{"formula": "CsNaNpBr6", "sg": "P-31c", "xc": "r2SCAN+U", "energy above hull [meV/atom]": 20, "density [g/cm³]": 3.73}
{"formula": "Ba2MgAu4Si3", "sg": "P-4m2", "xc": "DFT (r2SCAN)", "electrons per atom (filled shells, Ba 5p)": 6.0, "band centre from the Fermi level (filled shells, Ba 5p) [eV]": -13.37, "electrons per atom (filled shells, Au 5d)": 9.6, "band centre from the Fermi level (filled shells, Au 5d) [eV]": -5.18, "electrons per atom (filled shells, Si 3p)": 3.4, "band centre from the Fermi level (filled shells, Si 3p) [eV]": -2.99}
{"formula": "Hf3ZrC2S2", "sg": "P-6m2", "case": "P-6m2 ordering, 20% unlike pairs", "xc": "r2SCAN-L", "density of states within about 0.4 eV of the Fermi level [states/eV per atom]": 0.215}
{"formula": "Y2Co3", "sg": "Immm", "xc": "DFT (r2SCAN)", "elastic constant (C11) [GPa]": 162, "elastic constant (C12) [GPa]": 80.2, "elastic constant (C13) [GPa]": 52.5, "elastic constant (C22) [GPa]": 164, "elastic constant (C23) [GPa]": 58.5, "elastic constant (C33) [GPa]": 146}
{"formula": "L12 Fe3Ga", "sg": "Pm-3m", "xc": "PBEsol+DMFT", "largest lasting moment of a d shell in the paramagnet [μB]": 1.654, "largest instantaneous moment of a d shell [μB]": 2.257}
{"formula": "Cs2WO4", "sg": "Pnma", "case": "(001) facet", "xc": "r2SCAN+rVV10", "surface energy [J/m²]": 0.30}
{"formula": "Ge3N4", "sg": "P31c", "case": "nitrogen self-interstitial (N_i), equilibrated with the crystal's decomposition phases", "xc": "r2SCAN with HSE06 band edges", "remark": "further charges may be stable", "formation energy with Fermi level in mid gap [eV]": 4.17}
{"formula": "Ce2NCl3", "sg": "Ibam", "xc": "r2SCAN+U", "field gradient Vzz (N) [×10²¹ V/m²]": -0.60, "field gradient's asymmetry (N)": 0.23, "quadrupole coupling size (N) [MHz]": 0.298, "highest NQR line (N) [MHz]": 0.241}
{"formula": "LaAl2Si2", "sg": "P-3m1", "xc": "DFT (r2SCAN)", "density [g/cm³]": 3.80, "energy above competing phases [meV/atom]": -6, "cohesive energy [eV/atom]": 4.55, "states at Fermi level [per eV per atom]": 0.36}
{"formula": "SrCa3Ag6Ge2", "sg": "R3m", "xc": "DFT (r2SCAN)", "formation energy [eV per atom]": -0.29}
{"formula": "Pd7Cu4Ga", "sg": "P-3m1", "xc": "DFT (r2SCAN)", "resistivity times mean free path along worst axis [×10⁻¹⁶ Ω m²]": 14.8}
{"formula": "ScSbPo3", "sg": "R3m", "case": "temperature: 300, mass of: Po, mass: 127.6", "xc": "Boltzmann equation in r2SCAN+rVV10, with Po's mass set to 127.6", "share of the lattice thermal conductivity that is tunnelling between modes at 300 K by the Boltzmann equation in r2SCAN, with one element's mass changed [%]": 2.60, "share of the heat-carrying phonons' scattering that is by four-phonon collisions at 300 K by the Boltzmann equation in r2SCAN, with one element's mass changed [%]": 10.1, "free path beyond which half of the heat is carried at 300 K by the Boltzmann equation in r2SCAN, with one element's mass changed [nm]": 20.6, "lattice thermal conductivity along a at 300 K by the Boltzmann equation in r2SCAN, with one element's mass changed [W/(m K)]": 2.85, "lattice thermal conductivity along b at 300 K by the Boltzmann equation in r2SCAN, with one element's mass changed [W/(m K)]": 2.85, "lattice thermal conductivity along c at 300 K by the Boltzmann equation in r2SCAN, with one element's mass changed [W/(m K)]": 1.15}
{"formula": "VCrAlC", "sg": "P63mc", "xc": "DFT (r2SCAN)", "field gradient Vzz (V) [×10²¹ V/m²]": 1.01, "field gradient's asymmetry (V)": 0.91, "quadrupole coupling size (V) [MHz]": 1.27, "highest NQR line (V) [MHz]": 0.247, "field gradient Vzz (Cr) [×10²¹ V/m²]": -0.85, "field gradient's asymmetry (Cr)": 0.71}
{"formula": "TaNbO4", "sg": "C2/m", "xc": "Boltzmann equation in r2SCAN", "share of the lattice thermal conductivity that is tunnelling between modes at 300 K by the Boltzmann equation in r2SCAN [%]": 1.88, "ratio of the best direction's lattice thermal conductivity to the worst's at 300 K by the Boltzmann equation in r2SCAN": 1.65, "lattice thermal conductivity in its worst direction at 300 K by the Boltzmann equation in r2SCAN [W/(m K)]": 8.97, "mean width of the phonons, as a share of their frequency, at 300 K by the Boltzmann equation in r2SCAN [%]": 1.14, "mean lattice thermal conductivity at 300 K by the Boltzmann equation in r2SCAN [W/(m K)]": 11.29}
{"formula": "Tl2MgGeSe4", "sg": "C2/c", "xc": "hybrid DFT (HSE06)", "computed band gap [eV]": 1.39}
{"formula": "CaNi2SiAs", "sg": "I4mm", "case": "gallium incorporated on the arsenic sublattice (GaAs), substituted fraction x = 1/5", "xc": "r2SCAN+SOC", "density of states within about 0.4 eV of the Fermi level [states/eV per atom]": 0.582}
{"formula": "Mg2Pd", "sg": "I4/mmm", "xc": "DFT-PBEsol", "remark": "without LO-TO splitting", "highest zone-center phonon [cm⁻¹]": 308}
{"formula": "BiCdS2Br", "sg": "C2/m", "xc": "DFT (r2SCAN)", "formation energy [eV per atom]": -0.71}
{"formula": "PdSe", "sg": "P42/m", "xc": "DFT (r2SCAN)", "states at the Fermi level [per eV per atom]": 0.050}
{"formula": "Ni2HfTe3", "sg": "P21/m", "xc": "r2SCAN+rVV10", "resistivity times mean free path along worst axis [×10⁻¹⁶ Ω m²]": 72.4, "spin polarisation of current [%]": 13}
{"formula": "Cd4Se2STe", "sg": "Cm", "xc": "Stillinger-Weber (force field)", "volume [Å³ per atom]": 28.4}
{"formula": "delafossite PtCoO2", "xc": "vdW-DF-cx", "density of states within about 0.4 eV of the Fermi level [states/eV per atom]": 0.288}
{"formula": "Ba2CaPd3O6", "sg": "Fmmm", "case": "oxygen vacancy (VO), Wyckoff site 32p, x = 0.19, y = 0.12, z = 0.4, growth conditions that most favour this defect", "xc": "r2SCAN with HSE06 band edges", "remark": "further charges may be stable", "formation energy with Fermi level at valence band top (charge +2) [eV]": 1.84, "formation energy with Fermi level at valence band top (charge +1) [eV]": 1.66, "formation energy with Fermi level at valence band top (charge -1) [eV]": 3.75, "formation energy with Fermi level at valence band top (charge -2) [eV]": 6.44}
{"formula": "Sm(BH4)3", "sg": "Fm-3c", "xc": "r2SCAN shifted to the HSE06 gap", "onset of direct absorption at 10 per μm [eV]": 5.97, "direct absorption at 589 nm [per μm]": 0.00, "efficiency of an ideal solar cell 0.5 μm thick by direct absorption [%]": 0.0}